Simulation summary

## cubic thallium hexafluorosilicate (Fm-3m, No. 225)
DFT (PBE) results
total magnetic moment: 0.00 μB per formula unit

## thorium copper silicide ThCuSi (P63/mmc, No. 194)
DFT (PBE) results
total magnetic moment: 0.00 μB per formula unit